Simulation summary

DFT (r2SCAN) gives ZnCo₂S₄ in Fd3̄m, cubic a total magnetic moment per formula unit of 0.00 μB.
DFT (r2SCAN) gives β-VO(PO4) in Pnma a M_tot per f.u. of 0.00 μB.
r2SCAN+rVV10 predicts that GaAl6Sb7 in R3 has a net moment per formula unit of 0.00 μB.
DFT (r2SCAN) gives V₆Fe₁₂Ga₅Ge in Cmmm, orthorhombic a net moment per formula unit of 0.00 μB.